Calculations on LiMn3(HSeO3)6(SeO3)2 (space group R-3, rhombohedral) with r²SCAN+U yield a formation energy from the elements of -1.21 eV atom⁻¹.

With r2SCAN, we obtain for Na4Ga2S5 (space group P2_1/c, monoclinic) a formation energy from the elements of -1.21 eV atom⁻¹.

Calculations on YZr2N3 (space group P-3m1) with r2SCAN yield a formation energy from the elements of -1.96 eV atom⁻¹.

Calculations on Mg30ZnNbO32 (space group P4/mmm) with r2SCAN yield a formation energy from the elements of -2.86 eV atom⁻¹.

Calculations on MoSi (space group Cmcm) with r2SCAN yield a formation energy from the elements of -0.33 eV atom⁻¹.

With HSE06, we obtain for Mg3MoN4 (space group Pmn2_1, orthorhombic) a formation energy from the elements of -0.84 eV atom⁻¹.

Calculations on TiNb2Co6Ga3 (space group Immm) with r²SCAN+rVV10 (remark: doubtful: it includes the strain energy of another functional's geometry) yield a formation energy from the elements of -0.42 eV atom⁻¹.

Calculations on AuIn3 (space group Pmm2, orthorhombic) with HSE06 (remark: doubtful: it includes the strain energy of another functional's geometry) yield a formation energy from the elements of -0.02 eV atom⁻¹.

With PBEsol, we obtain for ReTiSe4 (space group Cmmm) a formation energy from the elements of -0.44 eV atom⁻¹.

With PBEsol, we obtain for PbMn4Se2Te3 (space group I-4m2) a formation energy from the elements of -0.02 eV atom⁻¹.

Calculations on La3Y2LuSb3As3 (space group Cm, monoclinic) with optB88-vdW (remark: doubtful: it includes the strain energy of another functional's geometry) yield a formation energy from the elements of -1.41 eV atom⁻¹.

With PBEsol, we obtain for SrNiMn2 (space group R3m, rhombohedral) (remark: not the ground state) a formation energy from the elements of 0.43 eV atom⁻¹.

Calculations on Ba2Cu3VS6 (space group C2/c, monoclinic) with r2SCAN yield a formation energy from the elements of -1.26 eV atom⁻¹.

Calculations on scheelite-type barium tungstate (space group I4_1/a, tetragonal) with HSEsol yield a formation energy from the elements of -2.72 eV atom⁻¹. In experiments on it, the formation enthalpy is -402 kcal/mol, or -2.91 eV/atom (298 K).

Calculations on AlGaSb2O8 (space group P2, monoclinic) with r2SCAN yield a formation energy from the elements of -2.04 eV atom⁻¹.

Calculations on Li3MgBe2P3 (space group I4mm, tetragonal) with r2SCAN yield a formation energy from the elements of -0.68 eV atom⁻¹.

Calculations on Rb3Li2I5 (space group Immm, orthorhombic) with LDA (remark: doubtful: it includes the strain energy of another functional's geometry) yield a formation energy from the elements of -1.63 eV atom⁻¹.

With r2SCAN, we obtain for GaPaS4 (space group I4_1/amd, tetragonal) a formation energy from the elements of -1.30 eV atom⁻¹.

Calculations on Ti2Co2Ir2GaAl (space group P-4m2, tetragonal) with r2SCAN yield a formation energy from the elements of -0.81 eV atom⁻¹.

Calculations on Ta2CrRu (space group Fm-3m, cubic) with RPA@PBEsol (remark: doubtful: it includes the strain energy of another functional's geometry) yield a formation energy from the elements of -0.31 eV atom⁻¹.

Calculations on C15H10MnO7 (space group C2/c, monoclinic) with r²SCAN+rVV10 yield a formation energy from the elements of -0.52 eV atom⁻¹.

Calculations on Sc2Rh4Ag2B (space group I4/mmm, tetragonal) with PBEsol yield a formation energy from the elements of -0.59 eV atom⁻¹.

With r2SCAN, we obtain for Mg5RhAu2 (space group Pbam, orthorhombic) a formation energy from the elements of -0.49 eV atom⁻¹.

With r2SCAN, we obtain for Sr2RuNbO6 (space group Fm-3m, cubic) a formation energy from the elements of -2.73 eV atom⁻¹.

With r2SCAN, we obtain for Ba3Pt2Ga4 (space group C2/m, monoclinic) a formation energy from the elements of -0.73 eV atom⁻¹.

With r2SCAN, we obtain for Hg2Mn6S7Se (space group P3m1) (remark: not the ground state) a formation energy from the elements of -0.82 eV atom⁻¹.

Calculations on wolframite-type iron(II) tungstate with revPBE+D3 (remark: D3 may have made this false) yield a formation energy from the elements of -1.72 eV atom⁻¹. In experiments on it, the formation enthalpy is -1155 kJ/mol (298 K).

Calculations on Li2La3Se4 (space group R-3m, rhombohedral) with r²SCAN+rVV10 yield a formation energy from the elements of -1.96 eV atom⁻¹.

Calculations on LaRh (space group Cmcm) with vdW-DF3-opt2 yield a formation energy from the elements of -0.73 eV atom⁻¹. Measurements on LaRh (Cmcm) find a formation enthalpy of -0.584 eV/atom (298 K, high temperature calorimetry).

Calculations on Ag2ZrS3 (space group Cc, monoclinic) with r2SCAN yield a formation energy from the elements of -0.90 eV atom⁻¹.

With r²SCAN+rVV10, we obtain for C12H10BiCl3N2 (space group P-1, triclinic) a formation energy from the elements of -0.17 eV atom⁻¹.

With AM05, we obtain for Cu2ZnI4 (space group P-42m, tetragonal) a formation energy from the elements of -0.32 eV atom⁻¹.